{"formula": "1T-TiS2", "sg": "P-3m1", "case": "Tm on Ti's site, in the growth that favours it most", "xc": "r2SCAN+rVV10 with HSE06 band edges", "remark": "further charges may be stable", "formation energy in the -1 charge state with the Fermi level at the valence band maximum [eV]": 1.52}
{"formula": "B4PAs2Sb", "sg": "Pmm2", "xc": "PET-OMat-S (machine-learned potential)", "lowest q = 0 optical phonon frequency ν_opt (minus sign if imaginary) [1/cm]": 120.3, "average lattice thermal conductivity at 300 K [W m⁻¹ K⁻¹]": 180.7, "isotopically pure lattice thermal conductivity κ_pure at 300 K, averaged over x, y and z [W m⁻¹ K⁻¹]": 208.2}
{"formula": "TlCuPaS3", "sg": "Cmcm", "xc": "r2SCAN", "hull distance [meV/atom]": 0.0, "cohesive energy [eV/atom]": 4.76, "crystal density [g/cc]": 6.71, "energy of formation including the spin-orbit interaction [eV/atom]": -1.190}
{"formula": "(11-20)-oriented SnGe4SSe4 surface", "sg": "R3m", "case": "thickness t = 3.9 Å", "xc": "GW (G0W0@r2SCAN)", "computed electronic band gap [eV]": 2.31}